Crystal  Symmetry  Functional  Remark  Result  experimental value
Ba4CaCu2O6(CO3)  Amm2  DFT (r2SCAN)  -  energy above hull (E_hull) 0.0 meV per atom; E_coh 5.32 eV/atom; volumetric mass density 5.33 g/cm^3  -
Ag2CuF4  Cmmm  r²SCAN+U  -  energy above hull (E_hull) 54 meV per atom; volumetric mass density 5.26 g/cm^3  -
Cs5RbCl6  C2/m  r²SCAN+rVV10  -  energy above hull (E_hull) 36 meV per atom; E_coh 3.34 eV/atom; volumetric mass density 3.30 g/cm^3  -
Ba4GeAs4  P42/nmc  r²SCAN+rVV10  -  energy above hull (E_hull) 29 meV per atom; E_coh 3.98 eV/atom; volumetric mass density 5.09 g/cm^3  Ba4GeAs4 (P-43n): density = 5.04 g/cm³ (single crystal, measured density)
Na4SbO5  I4  DFT (r2SCAN)  -  energy above hull (E_hull) 100 meV per atom; E_coh 3.71 eV/atom; volumetric mass density 3.81 g/cm^3; ΔEf with SOC -1.599 eV/atom  -
Ba3TiNb4O15  Pc  DFT (r2SCAN)  -  energy above hull (E_hull) 15 meV per atom; E_coh 6.61 eV/atom; volumetric mass density 5.58 g/cm^3  -
BaAlSi4O3N5  Cmc21  DFT (r2SCAN)  -  energy above hull (E_hull) 40 meV per atom; E_coh 6.07 eV/atom; volumetric mass density 3.62 g/cm^3  -
NaMgIrH4  P21/m  DFT (r2SCAN)  -  energy above hull (E_hull) 39 meV per atom; E_coh 3.19 eV/atom; volumetric mass density 5.19 g/cm^3; ΔEf with SOC -0.432 eV/atom  -
Ag2HgGeTe3S  Cm  r²SCAN+rVV10  -  energy above hull (E_hull) 37 meV per atom; E_coh 2.84 eV/atom; volumetric mass density 6.48 g/cm^3; ΔEf with SOC -0.124 eV/atom  -
LiBr·H2O  Cmcm  DFT (r2SCAN)  -  energy above hull (E_hull) 0.0 meV per atom; E_coh 3.44 eV/atom; volumetric mass density 2.75 g/cm^3  LiBr(H2O) (phase not stated): density = 2.51 g/cm³
CeCr(AsO4)2  P-3  r²SCAN+U  -  energy above hull (E_hull) 75 meV per atom; volumetric mass density 5.10 g/cm^3  -
K2CePuO4  P2/m  r²SCAN+U  -  energy above hull (E_hull) 0.0 meV per atom; volumetric mass density 6.16 g/cm^3  -
K2PaCl4F2  C2/m  r²SCAN+rVV10  -  energy above hull (E_hull) 31 meV per atom; E_coh 4.55 eV/atom; volumetric mass density 3.62 g/cm^3; ΔEf with SOC -2.804 eV/atom  -
Sr2ScGaO5  Ima2  DFT (r2SCAN)  -  energy above hull (E_hull) 0.0 meV per atom; E_coh 5.82 eV/atom; volumetric mass density 4.82 g/cm^3  -
Cs3Sm2HoTe6  C2/m  r²SCAN+rVV10  4f levels left out  energy above hull (E_hull) 2 meV per atom; volumetric mass density 5.71 g/cm^3; ΔEf with SOC -1.657 eV/atom  -
Hf15SiO32  P1  DFT (r2SCAN)  -  energy above hull (E_hull) 51 meV per atom; E_coh 7.69 eV/atom; volumetric mass density 9.74 g/cm^3; ΔEf with SOC -3.702 eV/atom; cohesive energy with SOC 7.57 eV/atom  -
Na3Sc2NpS6  C2/m  DFT (r2SCAN)  -  energy above hull (E_hull) 15 meV per atom; E_coh 4.75 eV/atom; volumetric mass density 3.79 g/cm^3; ΔEf with SOC -1.946 eV/atom  -
PbSe3  P21/m  r²SCAN+rVV10  -  energy above hull (E_hull) 93 meV per atom; E_coh 3.04 eV/atom; volumetric mass density 6.25 g/cm^3; ΔEf with SOC -0.198 eV/atom  -